crystal & space group & functional & result \\
\hline
AlFe$_3$Ga$_2$Ni$_3$Ta$_3$ & Imm2 & DFT-PBEsol & unit cell volume 308.5 Å³; number of formula units Z 2 \\
AsGa$_2$P & Cm & MACE-MPA-0 (machine-learned potential) & unit cell volume 532.4 Å³; number of formula units Z 6 \\
Ni2Zn3Ge & Fd-3m & DFT (r2SCAN) & volume of the conventional unit cell 1244 Å³; number of atoms in the cell 96 \\
In$_2$P$_4$Sr$_3$ & Pnnm & hybrid DFT (HSE06) & conventional cell volume 485.8 Å³; number of formula units Z 2 \\
Sb5As3 & R3m & PET-OMAD-S (machine-learned potential) & unit cell volume (hexagonal axes, Z = 3) 633.9 Å³; volume per atom 26.41 Å³ \\
Au$_2$Cu & C2/m & DFT (r2SCAN) & cell volume V 93.36 Å³; number of formula units Z 2 \\
InSe$_3$Si & P$\bar{3}$1m & r2SCAN+rVV10 & conventional cell volume 249.8 Å³; number of atoms in the cell 10; volume per atom 24.98 Å³ \\
Ni3GaB & P63/mmc & DFT (r2SCAN) & cell volume (10 atoms) 103.6 Å³; volume per atom 10.36 Å³ \\